DFT results

At the r2SCAN meta-GGA level, As2 C1 Ca1 (R-3m) shows a cell volume V (hexagonal axes, 12 atoms) of 360.7 Å³. According to GGA-PBEsol, As1 Br3 I2 Sn4 (C2/m) has a unit cell volume of 667.4 Å³ and a number of atoms in the cell of 20. According to modified Tersoff (force field), lonsdaleite Si has a unit-cell volume of 80.21 Å³ and a number of atoms in the cell of 4. According to r²SCAN+rVV10, Cd1 P2 Sr2 (Cmc21) has a conventional cell volume (Z = 4) of 534.2 Å³. According to GGA-PBEsol, Ag6 Al2 Ga4 S7 Se5 (P1) has a unit cell volume of 531.5 Å³, a number of formula units Z of 1 and a volume per atom of 22.15 Å³. At the r2SCAN meta-GGA level, Ir2 Mg1 Sc2 (Immm) shows a cell volume V of 182.4 Å³ and a number of atoms in the cell of 10. According to r²SCAN+D3(BJ)-ATM, RuSe2 (P63/mmc) has a unit cell volume (6 atoms) of 123.0 Å³. According to GGA-PBEsol, Al3 Co2 (R-3m) has a volume of the conventional unit cell (hexagonal axes, 15 atoms) of 191.1 Å³.